Task: estimate the PBEsol with the coupling to phonons result for Mg3B5C (P-6m2).
Answer: Sommerfeld constant γ 5.21 mJ/(mol K²)

Task: estimate the PBEsol with the coupling to phonons result for In3SiO6 (R-3).
Answer: Sommerfeld constant γ 4.44 mJ/(mol K²)

Q: What does PBEsol with the coupling to phonons give for Pt7Sb (Fm-3m)?
A: The Sommerfeld constant γ is 38.64 mJ/(mol K²).

Task: estimate the PBEsol with the coupling to phonons result for YZrCo4 (F-43m).
Answer: Sommerfeld constant γ 19.16 mJ/(mol K²)